Task: estimate the r²SCAN with HSE06 band edges result for a vacancy on the oxygen sublattice (V_O) in wolframite-type TaScO4 (Wyckoff position 4g (0.28, 0.39, 0.06), chemical potential limit giving the lowest defect formation energy) (remark: further charges may be stable).
Answer: midgap formation energy 0.19 eV

Task: estimate the r²SCAN with HSE06 band edges result for a fluorine dopant on an oxygen site (F_O) in brannerite-type V2ZnO6 (4i site at (0.35, 0, 0.89), under the growth conditions most favorable for the defect).
Answer: midgap formation energy -0.18 eV

Task: estimate the r²SCAN+rVV10 with HSE06 band edges result for S on N's site in Li(NH3)BH4 [Pnma] (in equilibrium with the phases into which the crystal would decompose).
Answer: midgap formation energy 3.51 eV

Task: estimate the r²SCAN with HSE06 band edges result for germanium on the arsenic site (Ge_As) in chalcopyrite BeGeAs2 (Δμ at the growth limit of lowest defect ΔH_f).
Answer: midgap formation energy 0.62 eV

Q: What does r²SCAN with HSE06 band edges give for an aluminum dopant on a silicon site (Al_Si) in β-Sr2SiO4 (Δμ at the growth limit of lowest defect ΔH_f)?
A: The midgap formation energy is -0.67 eV.

Task: estimate the r²SCAN with HSE06 band edges result for a nitrogen dopant on an oxygen site (N_O) in Ga2CuAgO4 [P-6m2] (Wyckoff position 2g (0, 0, 0.18), chemical potential limit giving the lowest defect formation energy) (remark: further charges may be stable).
Answer: midgap formation energy 3.47 eV

Task: estimate the r²SCAN+rVV10 with HSE06 band edges result for F on Te's site in SbAsTeSe2 [R3m] (in the growth that favours it most) (remark: further charges may be stable).
Answer: midgap formation energy 1.21 eV

Task: estimate the r²SCAN with HSE06 band edges result for a vacancy on the calcium sublattice (V_Ca) in titanite-type CaGe2O5 [C2/c] (Δμ at the growth limit of lowest defect ΔH_f).
Answer: midgap formation energy 2.20 eV

Task: estimate the r²SCAN with HSE06 band edges result for interstitial O in AlTaO4 [Pbcn] (in the growth that favours it most).
Answer: midgap formation energy 3.83 eV

Task: estimate the r²SCAN with HSE06 band edges result for a potassium dopant on a barium site (K_Ba) in LaBa2SbO6 [R-3] (Δμ at the growth limit of lowest defect ΔH_f).
Answer: midgap formation energy -0.90 eV

Task: estimate the r²SCAN with HSE06 band edges result for N on S's site in Na2Ba2UO2S4 [P-1] (site 2i at 0.1 0.2 0.62, in the growth that favours it most).
Answer: midgap formation energy 3.25 eV

Task: estimate the r²SCAN+rVV10 with HSE06 band edges result for N on Se's site in Sb2TeSe2 [R3m] (site 3a at 0 0 0.83, in the growth that favours it most).
Answer: midgap formation energy 2.45 eV

Q: What does r²SCAN with HSE06 band edges give for a vacancy on the oxygen sublattice (V_O) in AgBaP3O9 [P2_12_12_1] (4a site (0.19, 0.7, 0.13), most favorable growth conditions for the defect) (remark: further charges may be stable)?
A: The midgap formation energy is 2.20 eV.

Task: estimate the r²SCAN with HSE06 band edges result for a carbon dopant on a magnesium site (C_Mg) in MgO (Δμ at the growth limit of lowest defect ΔH_f) (remark: further charges may be stable).
Answer: midgap formation energy 5.94 eV

Task: estimate the r²SCAN with HSE06 band edges result for the sulfur self-interstitial (S_i) in cubic In2ZnS4 (Δμ at the growth limit of lowest defect ΔH_f) (remark: further charges may be stable).
Answer: midgap formation energy 1.90 eV

Q: What does r²SCAN+rVV10 with HSE06 band edges give for a vacancy on the selenium sublattice (V_Se) in ScPSe3S [P-1] (2i site at (0.12, 0.54, 0.79), under the growth conditions most favorable for the defect) (remark: further charges may be stable)?
A: The midgap formation energy is 0.96 eV.

Q: What does r²SCAN+rVV10 with HSE06 band edges give for sulfur on the selenium site (S_Se) in Ge8Se7S [P-1] (2i site at (0.39, 0.41, 0.65), under the growth conditions most favorable for the defect)?
A: The midgap formation energy is 0.02 eV.

Q: What does r²SCAN+rVV10 with HSE06 band edges give for hydrogen at an interstitial site (H_i) in CdCu2GeTe2Se2 [C2] (Δμ at the growth limit of lowest defect ΔH_f) (remark: further charges may be stable)?
A: The midgap formation energy is 1.67 eV.

Q: What does r²SCAN+rVV10 with HSE06 band edges give for a bromine dopant on a selenium site (Br_Se) in rock-salt BaSe [Fm-3m] (Δμ at the growth limit of lowest defect ΔH_f)?
A: The midgap formation energy is -1.21 eV.

Q: What does r²SCAN with HSE06 band edges give for a lanthanum dopant on a calcium site (La_Ca) in Al2CaO4 [P2_1/m] (Δμ at the growth limit of lowest defect ΔH_f) (remark: further charges may be stable)?
A: The midgap formation energy is 0.04 eV.

Q: What does r²SCAN with HSE06 band edges give for a vacancy on the hafnium sublattice (V_Hf) in ZrHfO4 [P-1] (Δμ at the growth limit of lowest defect ΔH_f) (remark: further charges may be stable)?
A: The midgap formation energy is 3.25 eV.

Task: estimate the r²SCAN with HSE06 band edges result for Tb on Cu's site in CuAl3P2Se2 [P-4m2] (in the growth that favours it most) (remark: further charges may be stable).
Answer: midgap formation energy 2.75 eV

Task: estimate the r²SCAN+rVV10 with HSE06 band edges result for a vanadium dopant on a zinc site in Zn4CdTe4Se [Imm2] (Wyckoff position 4d (0, 0.4, 0.03), growth conditions most favorable for the defect).
Answer: midgap formation energy 1.31 eV

Task: estimate the r²SCAN with HSE06 band edges result for a barium dopant on a potassium site (Ba_K) in NbLaNaKO5 [P4/nmm] (Δμ at the growth limit of lowest defect ΔH_f) (remark: further charges may be stable).
Answer: midgap formation energy -1.06 eV